compound & symmetry & functional & overall uniaxial spin fraction at the conduction band minimum in r²SCAN [%] & r2SCAN VBM valley splitting [meV] \\
\hline
Tl3AsS3 & R3m, no. 160 & r²SCAN with spin-orbit coupling & 50 & 0.000 \\